Simulation summary

CaLaPS [R3m, No. 160], (10-17) slab, terminated by a half layer of Ca, with S beneath, from the bulk band edges by r²SCAN+rVV10 -> surface ionization energy 3.87 eV
BaAl2Si3O4N4 [Cmc21, No. 36], (130) slab, AlON2-terminated, with Si beneath, from the bulk band edges by hybrid DFT (HSE06) -> surface ionization energy 6.62 eV
Sr3AlSb3 [Cmce], (100) surface, ending in 2 Sr over 2 Sb, from the bulk band edges by hybrid DFT (HSE06) -> surface ionization energy 3.87 eV
Cs2SeF4Cl2 [I4/m, No. 87], (101) slab, 5.8-Å-thick slab by hybrid DFT (HSE06) -> surface ionization energy 6.75 eV